formula, space group, method, bulk elastic modulus [GPa], expt.
RbVF4·2H2O, C2/c, r²SCAN+U, 25, -
Cd2LaNi, "Cmcm, no. 63", PET-OMat-S (machine-learned potential), 66, -
MoSi2Zr2, "P4/mbm, no. 127", r2SCAN, 172, -
Mg2PbSeTe2, "P3m1, no. 156", SevenNet-0 (machine-learned potential), 33, -
Ru2ZnZr3, "P4/mmm, no. 123", r2SCAN, 159, -
HgMgS3Zn, "Cm, no. 8", PET-OMAD-S (machine-learned potential), 63, -
2H delafossite silver aluminum oxide, -, r²SCAN+U, 175, -
Mg4Pd3Pt3Ta2, "P4/mmm, no. 123", PBEsol, 145, -
Co4Cr2O9, Pbcn, r2SCAN, 264, -
OsBeSi, Fdd2, r2SCAN, 256, -
Bi2PdSc6, "P-62m, no. 189", r2SCAN, 73, -
Ge2Rh5Y2Zn, "P4/mbm, no. 127", r2SCAN, 154, -
bcc molybdenum, -, r2SCAN, 274, bulk modulus = 261 GPa (bcc)
CrPdRh6, "P4/mmm, no. 123", r2SCAN, 239, -
BaCuSb, "P63/mmc, no. 194", PET-OMat-S (machine-learned potential), 45, -
Sr2AuGa3Al4, P-4m2, r2SCAN, 65, -